We ran mBEEF on SnIrHfLi (space group F$\bar{4}$3m) and found that its average volume per atom is 16 Å³ per atom.

We ran r²SCAN on NaKP$_{3}$ (space group Fmmm) and found that its avg. Bader vol. (K) is 21.3 Å³, its avg. Bader vol. (Na) is 10.4 Å³ and its avg. Bader vol. (P) is 30.4 Å³.

When CrMnCa$_{2}$O$_{6}$ (space group P$\bar{1}$) is calculated with HSE, the maximum absolute site-projected moment within Mn spheres is 2.60 μB and the maximum absolute site-projected moment within Cr spheres is 1.67 μB.

When NiYAs$_{2}$ (space group P4/nmm) is calculated with r²SCAN, the single-crystal elastic constant C11 is 164 GPa, the single-crystal elastic constant C12 is 48.7 GPa, the single-crystal elastic constant C13 is 83.0 GPa, the single-crystal elastic constant C33 is 145 GPa, the single-crystal elastic constant C44 is 51.7 GPa and the single-crystal elastic constant C66 is 44.3 GPa.

When the (110) surface of Sr2RuH6 (space group Fm-3m) (10.6 Å film) is calculated with TPSS (remark: doubtful: it includes the strain energy of another functional's geometry), the surface energy per unit area is 0.7 J/m2.

When CuTl$_{2}$F$_{8}$ (space group C2/m) is calculated with r²SCAN, the E(VB) − E(VB−1) in the spin channel of the valence-band maximum is 0.69 eV.

When TiCr$_{3}$Na$_{3}$Se$_{8}$ (space group R$\bar{3}$m) is calculated with r²SCAN, the electron occupation of the 3d subshell per chromium atom is 4.7, the centre of gravity of the occupied Cr 3d states with respect to the top of the valence band is -2.28 eV, the electron occupation of the 3d subshell per titanium atom is 2.5, the centre of gravity of the occupied Ti 3d states with respect to the top of the valence band is -2.82 eV, the electron occupation of the 4p subshell per selenium atom is 4.8 and the centre of gravity of the occupied Se 4p states with respect to the top of the valence band is -2.75 eV.

We ran r²SCAN on Yb$_{2}$CaO$_{4}$ (space group Pnma) and found that its electron effective mass is 27.00 mₑ.

We ran r²SCAN on LaAg8Ga4 (space group I4/mmm) and found that its electron occupation of the 4s subshell per gallium atom is 1.2, its centre of gravity of the occupied Ga 4s states with respect to the Fermi energy is -6.94 eV, its electron occupation of the 4p subshell per gallium atom is 2.6 and its centre of gravity of the occupied Ga 4p states with respect to the Fermi energy is -3.49 eV.

When RuAsP (space group Pmn2$_{1}$) is calculated with r2SCAN + spin-orbit coupling (remark: The undoped crystal's own electrons and holes change the coefficient by 10 μV/K or more up to 10¹⁹ per cm³ at 600 K and up to 10²⁰ at 900 K, and the second set's often at heavier doping and lower temperature too. Those values hang on the gap, and on giving electrons and holes the same relaxation time. r2SCAN usually makes a gap too narrow. HSE06 gives these bands a gap of 0.95 eV), the undoped thermopower S at 300 K with relaxation time inversely proportional to the DOS is -71 μV K⁻¹, the undoped thermopower S at 600 K with relaxation time inversely proportional to the DOS is -112 μV K⁻¹ and the undoped thermopower S at 900 K with relaxation time inversely proportional to the DOS is -131 μV K⁻¹.

We ran r²SCAN on Ni$_{5}$LaGe$_{3}$ (space group Cmcm) and found that its real part of the dielectric function at 633 nm is -3.4 and its ε″(633 nm) is 18.

When SrFe$_{3}$O$_{13}$P$_{3}$ (space group P2$_{1}$/m) is calculated with r2SCAN+U, the u$_{rms}$(Sr) along a at 298 K is 0.100 angstrom, the root-mean-square displacement of strontium atoms along b at 298 K is 0.086 angstrom, the r.m.s. amplitude of thermal vibration of Sr along the c-axis at T = 298 K is 0.086 angstrom, the u$_{rms}$(Fe) along a at 298 K is 0.084 angstrom, the root-mean-square displacement of iron atoms along b at 298 K is 0.066 angstrom and the r.m.s. amplitude of thermal vibration of Fe along the c-axis at T = 298 K is 0.077 angstrom.